Computed values

r²SCAN+U run on NiWO4 [P312] (remark: the magnetic order is undecided) finished: net magnetic moment μ = 0.11 μB/atom
r²SCAN+rVV10 run on C₈H₁₂Cu₂O₈P₂ [P2₁/c] finished: net magnetic moment μ = 0.02 μB/atom